Computed values

PbFCl-type zirconium oxide sulfide, temperature: 300 by PET-OMat, anharmonic (SCPH), on a structure that the potential relaxed and DFT didn't → MLIP-based SCPH lowest static phonon frequency of the superlattice at 300 K 78 1/cm, lowest static phonon frequency among unit-cell-doubling modes at 300 K from SCPH using a machine-learning interatomic potential 78 1/cm, σ^A(300 K) from SCPH using an ML potential 0.18, F_vib(300 K, SCPH, MLIP) 27.6 meV atom⁻¹, lowest temperature of dynamical stability from SCPH with an MLIP 0.0 K
I1 O6 Sr1 Tl1 in No. 188, temperature: 300 by PET-OMAD, anharmonic (SCPH) (on a structure that the potential relaxed and DFT didn't) → MLIP-based SCPH lowest static phonon frequency of the superlattice at 300 K 26 1/cm, lowest static phonon frequency among unit-cell-doubling modes at 300 K from SCPH using a machine-learning interatomic potential 26 1/cm, σ^A(300 K) from SCPH using an ML potential 0.23, F_vib(300 K, SCPH, MLIP) 21.3 meV atom⁻¹, lowest temperature of dynamical stability from SCPH with an MLIP 0.0 K
Ac1 Cl6 Lu1 in No. 174, temperature: 300 by PET-OMat, anharmonic (SCPH) (on a structure that the potential relaxed and DFT didn't) → MLIP-based SCPH lowest static phonon frequency of the superlattice at 300 K 27 1/cm, lowest static phonon frequency among unit-cell-doubling modes at 300 K from SCPH using a machine-learning interatomic potential 27 1/cm, static ω(Γ) of the lowest optical mode, if IR-active, at T = 300 K (SCPH, MLIP) 34 1/cm, σ^A(300 K) from SCPH using an ML potential 0.33, F_vib(300 K, SCPH, MLIP) -35.3 meV atom⁻¹, lowest temperature of dynamical stability from SCPH with an MLIP 0.0 K
LiAgBr2 in R-3m, temperature: 300 by PET-OMAD, anharmonic (SCPH) (on a structure that the potential relaxed and DFT didn't) → MLIP-based SCPH lowest static phonon frequency of the superlattice at 300 K 17 1/cm, lowest static phonon frequency among unit-cell-doubling modes at 300 K from SCPH using a machine-learning interatomic potential 31 1/cm, σ^A(300 K) from SCPH using an ML potential 0.51, F_vib(300 K, SCPH, MLIP) -59.7 meV atom⁻¹, lowest temperature of dynamical stability from SCPH with an MLIP 0.0 K
spinel mercury thioindate, temperature: 300 by PET-OMAD, anharmonic (SCPH), on a structure that the potential relaxed and DFT didn't → MLIP-based SCPH lowest static phonon frequency of the superlattice at 300 K 30 1/cm, lowest static phonon frequency among unit-cell-doubling modes at 300 K from SCPH using a machine-learning interatomic potential 30 1/cm, static ω(Γ) of the lowest optical mode, if IR-active, at T = 300 K (SCPH, MLIP) 43 1/cm, F_vib(300 K, SCPH, MLIP) -26.0 meV atom⁻¹, lowest temperature of dynamical stability from SCPH with an MLIP 0.0 K
Na1 Sb1 Sn1 in No. 186, temperature: 300 by PET-OMAD, anharmonic (SCPH) (on a structure that the potential relaxed and DFT didn't) → MLIP-based SCPH lowest static phonon frequency of the superlattice at 300 K 18 1/cm, lowest static phonon frequency among unit-cell-doubling modes at 300 K from SCPH using a machine-learning interatomic potential 18 1/cm, σ^A(300 K) from SCPH using an ML potential 0.27, F_vib(300 K, SCPH, MLIP) -63.7 meV atom⁻¹, lowest temperature of dynamical stability from SCPH with an MLIP 0.0 K
Cu1 Sb1 Sn3 Te5 in No. 160, temperature: 300 by PET-OMAD, anharmonic (SCPH) (on a structure that the potential relaxed and DFT didn't) → MLIP-based SCPH lowest static phonon frequency of the superlattice at 300 K -23 1/cm, lowest static phonon frequency among unit-cell-doubling modes at 300 K from SCPH using a machine-learning interatomic potential -23 1/cm, static ω(Γ) of the lowest optical mode, if IR-active, at T = 300 K (SCPH, MLIP) 28 1/cm, σ^A(300 K) from SCPH using an ML potential 0.48
NaAsTe2 in R-3m, temperature: 300 by PET-OMAD, anharmonic (SCPH) (on a structure that the potential relaxed and DFT didn't) → MLIP-based SCPH lowest static phonon frequency of the superlattice at 300 K 25 1/cm, lowest static phonon frequency among unit-cell-doubling modes at 300 K from SCPH using a machine-learning interatomic potential 25 1/cm, static ω(Γ) of the lowest optical mode, if IR-active, at T = 300 K (SCPH, MLIP) 80 1/cm, σ^A(300 K) from SCPH using an ML potential 0.38, F_vib(300 K, SCPH, MLIP) -61.5 meV atom⁻¹, lowest temperature of dynamical stability from SCPH with an MLIP 0.0 K